formula, space group, system, method, result
Ba₃Sb₂P, "P6̄2m, No. 189", electrons in the conduction band, HSE06 + SOC, Seebeck coefficient at 300 K (doping 1e+18 per cm³) -433 μV/K; Seebeck coefficient at 300 K (doping 1e+19 per cm³) -244 μV/K; Seebeck coefficient at 300 K (doping 1e+20 per cm³) -108 μV/K; Seebeck coefficient at 300 K (doping 1e+21 per cm³) -23 μV/K
Y4N3, I4/mmm, -, LDA, volume 16 Å³ per atom
CuMnCr₄S₈, "F4̄3m, No. 216", -, r²SCAN, colour CIELAB (L*) 64; colour CIELAB (a*) 2; colour CIELAB (b*) -1; colour CIELAB (C*) 2
Ti₂NiRh₂CuAl₂, "P4̄m2, No. 115", -, r²SCAN, states at the Fermi level per eV per atom of its element (Ti 3d) 0.77; states at the Fermi level per eV per atom of its element (Ni 3d) 0.20; states at the Fermi level per eV per atom of its element (Rh 4d) 0.28; states at the Fermi level per eV per atom of its element (Cu 3d) 0.24; states at the Fermi level per eV per atom of its element (Al 3p) 0.25